Computed values

Compound & Space group & Method & Result \\
\hline
CuMg6ZnO8 & P4/mmm & HSE06 & electronic dielectric constant 3.59; refractive index 1.89; birefringence Δn 0.052; electronic zero-frequency reflectivity R(0) 0.095; electronic polarizability volume 16.5 Å³ per formula unit \\
Ba2TaVO6 & I4/mmm & r²SCAN+U and HSE06 & electronic dielectric constant 4.75; ε_ion 24.0; refractive index 2.18; birefringence Δn 0.048; electronic zero-frequency reflectivity R(0) 0.138; electronic polarizability volume 17.6 Å³ per formula unit \\